First-principles data

HSE06+D3 predicts that Sn2SSe3 (Cm) has a conventional cell volume (24 atoms) of 621.4 Å³ and a volume per atom of 25.89 Å³.
DFT (r2SCAN) gives HfZn4 (Imma) a volume of the conventional unit cell (20 atoms) of 311.8 Å³ and a volume per atom of 15.59 Å³.
DFT (r2SCAN) predicts that Y5Cu4In (P4/mmm) has a unit cell volume (10 atoms) of 219.2 Å³ and a volume per atom of 21.92 Å³.
DFT (PBEsol) predicts that lanthanum scandate (P3m1) has a unit-cell volume of 67.77 Å³, a number of formula units Z of 1 and a volume per atom of 13.55 Å³.
PET-MAD-S 1.6 (machine-learned potential) predicts that TiTaNbN3 (C2/m) has a cell volume (Z = 4) of 247.1 Å³.
DFT (r2SCAN) predicts that YFe2 (I41/amd) has a cell volume (Z = 4) of 199.3 Å³.
DFT (PBEsol) predicts that AuAgCu2 (P4/mmm) has a volume of the conventional unit cell (Z = 1) of 56.44 Å³.
DFT (PBEsol) predicts that titanium(II) sulfide (P4/nmm) (remark: doubtful: it relaxed to a cell whose proportions differ from the given one's by over 8%) has a unit cell volume (Z = 2) of 59.06 Å³ and a volume per atom of 14.76 Å³.